Simulation summary

Crystal, Space group, System, Functional, Result
HgBeS2, Pna2_1, -, r²SCAN, frequency ω of the strongest infrared-active mode 507 cm⁻¹; intensity of the strongest infrared line 547 km/mol; total infrared absorption intensity 2036 km/mol; wavenumber of the highest-lying longitudinal polar phonon 581 cm⁻¹
Cu2ZnSnSe2S2, Fmm2, -, r²SCAN, elastic constant C44 38.5 GPa; elastic constant C55 40.1 GPa; elastic constant C66 16.6 GPa
TiSn9O20, C2/m, -, Boltzmann equation in r2SCAN, "lattice thermal conductivity anisotropy ratio κ_max/κ_min at 300 K (BTE, r2SCAN) 1.40; lowest directional κL at 300 K (r2SCAN, phonon BTE) 20.04 W/m-K; mean fractional phonon linewidth at T = 300 K from r²SCAN Boltzmann transport calculations 0.97 %; average κL (r2SCAN, 300 K) 23.9 W/m-K"
CdC2O4, P21/c, at 300 K, r²SCAN, lattice thermal conductivity along the a axis 2.8 W/m-K; κ_lat (b axis) 2.2 W/m-K
MgRu2Al3, P4/mmm, -, HSEsol, theoretical bandgap 0.00 eV
Sr4BiSbO (110) surface, I4mm, "terminated by half a plane of Sr over Sr2BiSbO, from the bulk band edges", r2SCAN+rVV10, surface ionisation energy 2.51 eV
Na2HfSeO6, R-3, -, MACE-MPA-0 (machine-learned potential), G_VRH 60.80 GPa; Hill-averaged Young's modulus 159.4 GPa; single-crystal elastic constant C11 257.4 GPa; single-crystal elastic constant C12 94.46 GPa; single-crystal elastic constant C13 85.20 GPa; single-crystal elastic constant C33 223.7 GPa
Ba2CaAlSn2, Ibam, -, r²SCAN, reflectivity (450 nm) 49 %; reflectivity (550 nm) 49 %; reflectivity (633 nm) 46 %; reflectivity (650 nm) 45 %
BaAuZn2Ga, I4mm, -, r²SCAN, λ_dip (reflectance) 720 nm; dip reflectivity R_dip 61 %
In2CdF4, I4/mmm, "+3.6% biaxial strain in the (001) plane, other dimensions held", PBEsol0, "theoretical direct gap Eg,dir 2.700 eV"
PrMg2Ni8Pd (11-20) surface, R-3m, -, r²SCAN, E_vac − EF 3.86 eV
C12H8N6O2S, C2/c, -, r2SCAN+rVV10, hole mass along the b-axis 5.4 mₑ; hole effective mass at 15 degrees from the crystallographic c direction 5.7 mₑ; hole effective mass mh* at 15° from the (100) normal 13 mₑ